Task: estimate the RPBE result for the (101̄0) facet of EuTl₃ (space group P6₃/mmc) (remark: on (10−10), nearest to Eu).
Answer: activation barrier E_a for N₂(ads) dissociation calculated with the RPBE functional 2.39 eV, dissociative adsorption barrier of gas-phase N₂ (RPBE) 2.31 eV and RPBE transition-state energy for N₂ dissociation 2.31 eV